Computed values

| formula | space group | theory | remark | result | expt. |
|---|---|---|---|---|---|
| Ca3NbAs3O | Pnma | r2SCAN meta-GGA | - | energy above the ground-state hull 0.0 meV per atom; cohesive energy Ec 4.67 eV per atom; crystal density 3.85 g/cm3 | - |
| KDy(C2O4)(SO4)·H2O | P21/c | r²SCAN+rVV10 | 4f levels left out | energy above the ground-state hull 14 meV per atom; crystal density 3.68 g/cm3 | - |
| HfS | I41md | r2SCAN meta-GGA | - | energy above the ground-state hull 26 meV per atom; cohesive energy Ec 6.32 eV per atom; crystal density 10.22 g/cm3; energy of formation including the spin-orbit interaction -1.660 eV per atom | - |
| Cs2KZn2F7 | I4/mmm | r2SCAN meta-GGA | - | energy above the ground-state hull 8 meV per atom; cohesive energy Ec 3.77 eV per atom; crystal density 4.80 g/cm3 | - |
| W2MoTe2Se4 | P3m1 | r²SCAN+rVV10 | - | energy above the ground-state hull 66 meV per atom; cohesive energy Ec 4.74 eV per atom; crystal density 8.33 g/cm3; energy of formation including the spin-orbit interaction -0.426 eV per atom | - |
| RaZrSi3O9 | P-6c2 | r2SCAN meta-GGA | - | energy above the ground-state hull 0.0 meV per atom; cohesive energy Ec 6.62 eV per atom; crystal density 4.42 g/cm3; energy of formation including the spin-orbit interaction -3.277 eV per atom | - |
| Ca3ThZr2N6 | C2/m | r2SCAN meta-GGA | - | energy above the ground-state hull 43 meV per atom; cohesive energy Ec 6.04 eV per atom; crystal density 5.93 g/cm3; energy of formation including the spin-orbit interaction -1.684 eV per atom | - |
| PbLa3VO8 | Cmcm | r2SCAN meta-GGA | - | energy above the ground-state hull 0.0 meV per atom; cohesive energy Ec 6.39 eV per atom; crystal density 6.38 g/cm3; energy of formation including the spin-orbit interaction -3.140 eV per atom | - |
| Ag2SiSe3 | Cc | r²SCAN+rVV10 | - | energy above the ground-state hull 10 meV per atom; cohesive energy Ec 3.53 eV per atom; crystal density 5.77 g/cm3 | - |
| Li2HgPuCl8 | P2/m | r²SCAN+U | - | energy above the ground-state hull 30 meV per atom; crystal density 4.08 g/cm3 | - |
| TlYSe2 | R-3m | r²SCAN+rVV10 | - | energy above the ground-state hull 0.0 meV per atom; cohesive energy Ec 4.63 eV per atom; crystal density 6.56 g/cm3; energy of formation including the spin-orbit interaction -1.569 eV per atom | TlYSe2 (monoclinic): density = 6.34 g/cm³ (X-ray) |
| SrCdP4O12 | P21/c | r2SCAN meta-GGA | - | energy above the ground-state hull 0.0 meV per atom; cohesive energy Ec 5.26 eV per atom; crystal density 3.59 g/cm3 | - |
| Zn2FeRh3O8 | R-3m | r²SCAN+U | - | energy above the ground-state hull 0.0 meV per atom; crystal density 6.77 g/cm3 | - |
| C18H14N2O2 | P-1 | r²SCAN+rVV10 | - | energy above the ground-state hull 267 meV per atom; cohesive energy Ec 5.22 eV per atom; crystal density 1.46 g/cm3 | - |
| SrY2Se4 | Pnma | r²SCAN+rVV10 | - | energy above the ground-state hull 0.0 meV per atom; cohesive energy Ec 5.34 eV per atom; crystal density 5.01 g/cm3 | density = 5 g/cm³ (CaFe2O4 type, X-ray density) |
| K4Mn3F12 | I41/amd | r²SCAN+U | - | energy above the ground-state hull 0.0 meV per atom; crystal density 3.20 g/cm3 | - |
| Ba3ZnNp2O9 | P-3m1 | r2SCAN meta-GGA | - | energy above the ground-state hull 37 meV per atom; cohesive energy Ec 5.86 eV per atom; crystal density 7.83 g/cm3; energy of formation including the spin-orbit interaction -3.092 eV per atom | - |
| CsCaTiF6 | C2/m | r²SCAN+U | - | energy above the ground-state hull 43 meV per atom; crystal density 3.37 g/cm3 | - |
| Rb2BeI4 | P21/m | r²SCAN+rVV10 | - | energy above the ground-state hull 0.0 meV per atom; cohesive energy Ec 2.92 eV per atom; crystal density 4.09 g/cm3; energy of formation including the spin-orbit interaction -1.279 eV per atom | - |
| Na4Ce2Cl9 | P-3c1 | r²SCAN+U | - | energy above the ground-state hull 51 meV per atom; crystal density 2.76 g/cm3 | - |
| Ba2MgBr6 | P21/c | r²SCAN+rVV10 | - | energy above the ground-state hull 7 meV per atom; cohesive energy Ec 3.95 eV per atom; crystal density 4.49 g/cm3 | - |
| LiCeOS | P4/nmm | r2SCAN meta-GGA | - | energy above the ground-state hull 10 meV per atom; cohesive energy Ec 5.51 eV per atom; crystal density 4.72 g/cm3 | - |
| C9H7NOS2 | P21/c | r²SCAN+rVV10 | - | energy above the ground-state hull 211 meV per atom; cohesive energy Ec 5.05 eV per atom; crystal density 1.60 g/cm3 | - |
| CsNaMgO2 | C2/c | r2SCAN meta-GGA | - | energy above the ground-state hull 18 meV per atom; cohesive energy Ec 3.74 eV per atom; crystal density 4.21 g/cm3 | - |
| Fr6PoO6 | R-3 | r²SCAN+rVV10 | - | energy above the ground-state hull 0.0 meV per atom; crystal density 8.20 g/cm3; energy of formation including the spin-orbit interaction -1.292 eV per atom | - |
| Cs3InI4 | Cmmm | r²SCAN+rVV10 | - | energy above the ground-state hull 66 meV per atom; cohesive energy Ec 2.77 eV per atom; crystal density 4.04 g/cm3; energy of formation including the spin-orbit interaction -1.403 eV per atom | - |
| Rb4P2Se9 | C2/c | r²SCAN+rVV10 | - | energy above the ground-state hull 0.0 meV per atom; cohesive energy Ec 3.11 eV per atom; crystal density 3.86 g/cm3 | - |
| CuMn(SeO4)2 | C2/m | r²SCAN+U | - | energy above the ground-state hull 102 meV per atom; crystal density 4.53 g/cm3 | - |
| CaHgGa2Br8 | R-3 | r²SCAN+rVV10 | - | energy above the ground-state hull 45 meV per atom; cohesive energy Ec 2.89 eV per atom; crystal density 4.46 g/cm3; energy of formation including the spin-orbit interaction -1.140 eV per atom | - |
| Mg2PdH4 | C2/c | r2SCAN meta-GGA | - | energy above the ground-state hull 28 meV per atom; cohesive energy Ec 2.70 eV per atom; crystal density 3.46 g/cm3 | - |
| BiOF | Pnma | r²SCAN+rVV10 | - | energy above the ground-state hull 14 meV per atom; cohesive energy Ec 4.09 eV per atom; crystal density 9.49 g/cm3; energy of formation including the spin-orbit interaction -1.838 eV per atom | BiOF (zavaritskite, P4/nmm): density = 9 g/cm³ (measured specific gravity) |
| TlTaSBr4 | C2 | r²SCAN+rVV10 | - | energy above the ground-state hull 24 meV per atom; cohesive energy Ec 3.83 eV per atom; crystal density 5.95 g/cm3; energy of formation including the spin-orbit interaction -0.989 eV per atom | - |